formula; space group; theory; remark; result
Na3TaS4 (sodium tetrathiotantalate); Fdd2, no. 43; DFT (r2SCAN); -; volume of the unit cell (Z = 32) 6116 Å³
LiNa2Se4V; I-42m, no. 121; hybrid DFT (HSE06); -; cell volume V (Z = 2) 409.0 Å³
AgAuNiIn; P3m1; PET-OMat-S (machine-learned potential); -; unit cell volume (4 atoms) 70.04 Å³
Cd2S3Zn; Imm2, no. 44; DFT (r2SCAN); -; "unit cell volume (12 atoms) 279.4 Å³; volume per atom 23.28 Å³"
CdCl2F2K2; P4/mmm, no. 123; SevenNet-l3i5+D3(BJ) (machine-learned potential); -; "unit cell volume 178.4 Å³; number of formula units Z 1"
Bi2GaIn3Sb2; Cm, no. 8; DFT (PBEsol); -; "unit cell volume 553.9 Å³; number of formula units Z 2; volume per atom 34.62 Å³"
NbRu2Co; P4/mmm; DFT (PBEsol); -; volume of the conventional unit cell (Z = 1) 53.59 Å³
AuCCoLa2; P4/mmm, no. 123; hybrid DFT (HSE06); -; "cell volume V 104.1 Å³; number of formula units Z 1"
HfN4Ti5; C2/m, no. 12; DFT (r2SCAN); -; "unit cell volume 235.8 Å³; number of formula units Z 2"
α-cobaltous iodide; P-3m1, no. 164; DFT (PBEsol); -; cell volume V (Z = 1) 78.54 Å³
Ge2S8Sr9; P2, no. 3; DFT (r2SCAN); -; "cell volume 1105 Å³; number of formula units Z 2"
stannite CZGeSe; I-42m, no. 121; DFT (r2SCAN); -; "cell volume 348.3 Å³; number of atoms in the cell 16; volume per atom 21.77 Å³"
AlB2-type lutetium diboride; -; DFT (r2SCAN); -; cell volume (3 atoms) 33.33 Å³
HfNTi; P4/nmm, no. 129; LAK; -; "cell volume V 83.63 Å³; number of atoms in the cell 6"
Ag3Se2TaTe2; Cmm2, no. 35; DFT (r2SCAN); -; cell volume V (Z = 2) 507.0 Å³
Ti4Nb4Al; Fmmm; DFT (r2SCAN); -; "unit cell volume 633.2 Å³; number of atoms in the cell 36; volume per atom 17.59 Å³"
LiN2P; I-42d, no. 122; PET-OMAD-S (machine-learned potential); -; "unit cell volume 149.5 Å³; number of formula units Z 4"
AcSbTe2; Amm2, no. 38; rev-vdW-DF2; -; volume of the unit cell (Z = 4) 548.0 Å³
wurtzite cadmium(II) selenide; P6_3mc, no. 186; DFT (PBEsol); -; "unit cell volume (4 atoms) 112.5 Å³; volume per atom 28.13 Å³"
AlAuCa2O4; P4/mmm, no. 123; DFT (PBE); -; "unit-cell volume 106.7 Å³; number of atoms in the cell 8"
ScNbO4 (scandium orthoniobate); Cmmm, no. 65; DFT (PBEsol); -; unit cell volume (Z = 2) 141.3 Å³
YAuSn2S4; P2/m; DFT (PBEsol); -; "volume of the conventional unit cell 176.8 Å³; number of atoms in the cell 8; volume per atom 22.10 Å³"
Ge7Si2C; R3m; SOGGA; -; volume of the conventional unit cell (hexagonal axes, Z = 3) 590.1 Å³
Br6CsCuY; P1, no. 1; r²SCAN+U+rVV10; -; "volume of the conventional unit cell (Z = 1) 296.7 Å³; volume per atom 32.97 Å³"
HfNbS4; P2/m, no. 10; r²SCAN+D3(BJ); -; unit cell volume (Z = 1) 124.1 Å³
HgMg4SeTe4; Imm2, no. 44; MACE-MPA-0+D3(BJ) (machine-learned potential); -; cell volume V (20 atoms) 644.3 Å³
CaNd3Te4; Pm-3m, no. 221; DFT (r2SCAN); -; "volume of the conventional unit cell 257.3 Å³; number of atoms in the cell 8"
Au2Cu9Pd; P-3m1, no. 164; DFT (PBEsol); -; "conventional cell volume 151.1 Å³; number of formula units Z 1"
INbO2; Pnma, no. 62; r²SCAN+rVV10; -; "unit cell volume 308.8 Å³; number of atoms in the cell 16"
GeMn4Si3Sr2; Amm2, no. 38; DFT (r2SCAN); doubtful: the cells may be in different spin or electronic states, so their differences needn't come from the stated change; "unit cell volume 398.2 Å³; number of atoms in the cell 20"
Pd2V3; I4/mmm, no. 139; DFT (PBEsol); -; "unit cell volume 136.0 Å³; number of formula units Z 2"
GeS (germanium(II) sulfide); P3m1, no. 156; r²SCAN+rVV10; -; "unit cell volume 47.13 Å³; number of atoms in the cell 2"